Computed values

PaMo4O12 [I4/mmm] | r2SCAN+U | DOS at the Fermi level (SOC included) 0.21 per eV per atom
orthorhombic intermetallic Ce2Ni2Sn [Immm, No. 71] | r²SCAN | DOS at the Fermi level (SOC included) 1.26 per eV per atom